Crystal  Space group  Theory  Volume of the conventional unit cell (Z = 4) [Å³]
Ti₂AlB₆  C2/m  DFT (r2SCAN)  305.3